r²SCAN run on FeB-type TiSi(210) surface [Pnma, #62] finished: surface energy = 1.6 J/m²
r2SCAN+U run on MnTiO4 [P2/c] finished: bulk modulus = 228 GPa
r2SCAN+rVV10 run on ScIrS3 [R-3, #148] finished: magnetic moment = 0.0 μB per atom
HSE06 run on ZrTiFe4 [P-3m1, #164] finished: theoretical band gap = 0.0 eV
r²SCAN run on CsK2AuO2 [Pnma, #62] finished: shear modulus = 9.5 GPa, Young's modulus = 25.7 GPa, Poisson ratio = 0.35, density = 5.12 g/cm³, hydrostatic bulk modulus = 28.6 GPa, universal anisotropy index = 0.87
r²SCAN run on amorphous InSiWOx (In:Si:W = 55:26:19) (remark: a learned potential made the glass) finished: static dielectric constant = 11.155
r²SCAN run on In12Sn3Sb [P4/mmm, #123] finished: colour CIELAB (L*) = 94, colour CIELAB (a*) = 0.00, colour CIELAB (b*) = 0.00, colour CIELAB (C*) = 0.00
r2SCAN+rVV10 run on CsCd4P3 [P4/mmm, #123] finished: nearest neighbours (Cd–P) = 2.61 Å, nearest neighbours (Cs–P) = 3.80 Å
r²SCAN run on SrRhF5 [P21/c, #14] finished: mean Bader basin volume (Sr) = 16.5 Å³, mean Bader basin volume (Rh) = 11.9 Å³, mean Bader basin volume (F) = 13.2 Å³
r2SCAN and HSE06 run on Ag2PdCr2S6 [C2/m, #12] finished: highest polar longitudinal frequency = 395 cm-1
r²SCAN run on CrCoIr2 [Cmcm, #63] finished: states at Fermi level with spin-orbit coupling = 0.65 per eV per atom, cohesive energy with spin-orbit coupling = 5.36 eV/atom
r²SCAN run on Ti2TaMo [Immm, #71] finished: quadrupole coupling size (Ta) = 917 MHz, highest NQR line (Ta) = 197 MHz, field gradient Vzz (Mo) = 8.02 ×10²¹ V/m², field gradient's asymmetry (Mo) = 0.05, quadrupole coupling size (Mo) = 4.27 MHz, highest NQR line (Mo) = 1.28 MHz
r2SCAN + spin-orbit coupling run on Na3CoCr3S8 [R-3m, #166] finished: magnetic anisotropy constant = -0.11 MJ/m³, magnetic anisotropy energy = -0.063 meV per magnetic atom, spin magnetisation = 0.34 T
r2SCAN+rVV10 with HSE06 band edges run on Fddd TiSi2(001) on P-1 In4Sn3O12(001) (remark: this method failed a lab check: a barrier's change between two metals on one substrate) finished: electron barrier = -0.39 eV, hole barrier = 3.17 eV
r²SCAN run on Y2CoAuC [P4/mmm, #123] finished: elastic constant (C11) = 219 GPa, elastic constant (C12) = 53.8 GPa, elastic constant (C13) = 49.7 GPa, elastic constant (C33) = 300 GPa, elastic constant (C44) = 40.0 GPa, elastic constant (C66) = 41.5 GPa
r2SCAN with HSE06 band edges run on sinoite (Si2ON2), C on the N site (C(N)), under the most favorable growth conditions for the defect finished: formation energy with Fermi level at valence band top (charge +1) = 1.56 eV, formation energy with Fermi level at valence band top (charge 0) = 1.89 eV, formation energy with Fermi level at valence band top (charge -1) = 4.68 eV
r2SCAN+rVV10 with HSE06 band edges run on cubic ScSe (100)/orthorhombic GeSe (100) (remark: this method failed a lab check: a barrier's change between two metals on one substrate) finished: electron barrier = 0.24 eV, hole barrier = 1.09 eV
r²SCAN run on Li2NdErSe4 [P2/m, #10] finished: distance to the next valence band = 0.07 eV
r²SCAN run on Zr3AgN [Cmcm, #63] finished: electrons per atom (filled shells, Zr 4d) = 2.9, band centre from the Fermi level (filled shells, Zr 4d) = -2.04 eV, electrons per atom (filled shells, Ag 4d) = 9.6, band centre from the Fermi level (filled shells, Ag 4d) = -5.45 eV, electrons per atom (filled shells, N 2p) = 4.1, band centre from the Fermi level (filled shells, N 2p) = -4.92 eV
rVV10 run on GaClBrI [P21/m, #11] finished: volume = 34 Å³ per atom
r²SCAN run on ScMgIrSn [F-43m, #216] finished: electron density of states mass = 3.9 m_e, effective density of conduction states at 300 K = 1.9e+20 per cm³, distance to the next conduction band = 1.09 eV, hole mass = 0.42 m_e, hole density of states mass = 2.8 m_e, effective density of valence states at 300 K = 1.2e+20 per cm³
r²SCAN run on Ho5Tl3 [P63/mcm] finished: mean Bader basin volume (Ho) = 21.8 Å³, mean Bader basin volume (Tl) = 39.3 Å³
r2SCAN+rVV10 with HSE06 band edges run on cubic ThGe (100)/cubic GaP (100) (remark: this method failed a lab check: a barrier's change between two metals on one substrate) finished: electron barrier = 1.21 eV, hole barrier = 1.01 eV
PET-MAD-S 1.6 (machine-learned potential) run on Zn2ScPd2 [C2/m, #12] finished: lowest optical phonon at the zone centre (negative if imaginary) = 79.58 cm⁻¹
r²SCAN run on Sr2Pt4Al3Sn(112) surface [P-4m2, #115], Al termination above Pt finished: surface energy = 1.0 J/m²
r2SCAN+rVV10 run on Pnma LaFeO3(110) on Pmc21 AlInN2(010) [wurtzite (10-10)] finished: work of separation = 1.62 J/m², shortest distance across = 2.03 Å, interface dipole = -0.66 eV
r²SCAN run on Nb5Mo4Co [P4/mmm, #123] finished: resistivity times mean free path along worst axis = 16.0 ×10⁻¹⁶ Ω m², spin polarisation of current = -11 %
r²SCAN run on SrRuGa2 [R-3m, #166] finished: interband ε2 (3 eV) = 4.5, interband ε2 (5 eV) = 4.5
r2SCAN+rVV10 with HSE06 band edges run on rhombohedral ZnSnF6 (01-12)/cubic TlBr (110) heterojunction finished: valence offset (film less substrate) = -5.11 eV, conduction offset (film less substrate) = -0.64 eV
r²SCAN run on Sc2BiSe [R-3m] finished: mean interband ε2 from 800 to 2500 nm = 14
r²SCAN run on LaInOSe2 [P4/nmm] finished: electron density of states mass = 1.4 m_e, effective density of conduction states at 300 K = 4e+19 per cm³, distance to the next conduction band = 0.21 eV, hole mass = 1.2 m_e, hole density of states mass = 2.5 m_e, effective density of valence states at 300 K = 9.8e+19 per cm³
r2SCAN+rVV10 with HSE06 band edges run on C2H10N2O6P2Zn2 [P21/c, #14], Cl on the O site (Cl(O)), 4e site (0.43, 0.73, 0.2), in equilibrium with the decomposition products of the host finished: formation energy with Fermi level at valence band top (charge 0) = 2.76 eV, formation energy with Fermi level at valence band top (charge -1) = 6.66 eV